DFT results

[r²SCAN, with independent particles] tetragonal YOs2Si2 [I4/mmm, tetragonal], gap: HSE06: thickness needed to block 193 nm light to OD 3 = 51 nm, optical constant n of the film at a wavelength of 193 nm = 2.23, film extinction coefficient at 193 nm = 2.06